Calculated properties

Formula, Symmetry, Method, Result
GaP, -, DFT (PBEsol), unit-cell volume 165.0 Å³; number of atoms in the cell 8
ZrRhGa, P6̄2m, vdW-DF-C09, unit cell volume 150.1 Å³; number of formula units Z 3; volume per atom 16.67 Å³